We ran r2SCAN+rVV10 on a Rh(001)/δ-MoN-structured MoN(0001) stack and found that its work of separation is 3.94 J/m², its work of adhesion (at most twice the metal's surface energy) is 3.94 J/m², its contact angle is 73.8 degrees and its spacing is 1.30 Å.
When Fm-3m BaF2(111) on I-42d AgAlTe2(101), fit 2 is calculated with r2SCAN+rVV10, the work of separation is 0.555 J/m², the shortest distance across is 1.71 Å and the interface dipole is -1.06 eV.
We ran r2SCAN+rVV10 on AuZn(110)/CuAlSe2(110) (remark: this method failed a lab check: work of separation) and found that its work of separation is 1.01 J/m².
When I4/mmm ZrH2(101) on Pnnm RuP2(010) is calculated with r2SCAN+rVV10 (remark: this method failed a lab check: work of separation), the work of separation is 2.20 J/m².
When YPtSb(110)/Mg2Ge(110) is calculated with r2SCAN+rVV10, the work of separation is 1.83 J/m², the shortest distance across is 2.63 Å and the interface dipole is 0.165 eV.
When Cu(111)/CuGaS2(101) is calculated with r2SCAN+rVV10 (remark: this method failed a lab check: work of separation), the work of separation is 1.32 J/m².
We ran r2SCAN+rVV10 on GeSb2Te4(0001)/TlBiS2(0001) and found that its work of separation is 0.255 J/m², its shortest distance across is 3.62 Å and its interface dipole is 0.0391 eV.
When Ti3AlN(100)/SrBr2(001) is calculated with r2SCAN+rVV10 (remark: this method failed a lab check: work of separation), the work of separation is 0.66 J/m².
When Co2MnSn(110)/cubic La(110), fit 3 is calculated with r2SCAN+rVV10, the work of separation is 2.56 J/m², the shortest distance across is 2.54 Å and the contact potential is 1.57 eV.
When a Li(110)/B-terminated aluminium diboride-structured ScB2(11−21) stack is calculated with r2SCAN+rVV10, the work of separation is 2.60 J/m², the work of adhesion (at most twice the metal's surface energy) is 1.10 J/m², the contact angle is 0 degrees and the spacing is 1.44 Å.
When Pt(111) on BaO(001) (rock salt structure) is calculated with r2SCAN+rVV10 (remark: this method failed a lab check: a work of adhesion's change between two substrates), the work of separation is 1.18 J/m², the work of adhesion (at most twice the metal's surface energy) is 1.18 J/m² and the contact angle is 116 degrees.
When Te(10-10)/LaSeF(0001) is calculated with r2SCAN+rVV10, the work of separation is 0.19 J/m², the shortest distance across is 2.68 Å and the interface dipole is 0.04 eV.
We ran r2SCAN+rVV10 on I41/amd YSi2(103) on Pm-3m LuPd(100) and found that its work of separation is 2.66 J/m², its shortest distance across is 2.31 Å and its contact potential is -0.14 eV.
We ran r2SCAN+rVV10 on ThP(100)/rhombohedral GeTe(11-20) (remark: this method failed a lab check: work of separation) and found that its work of separation is 1.14 J/m².
When Cu2SnTe3(010)/ZrSiO4(100) is calculated with r2SCAN+rVV10 (remark: this method failed a lab check: work of separation), the work of separation is 0.51 J/m².
We ran r2SCAN+rVV10 on P63/mmc Ti2AlC(0001) on Pnma MoO3(100) (remark: this method failed a lab check: work of separation) and found that its work of separation is 4.98 J/m².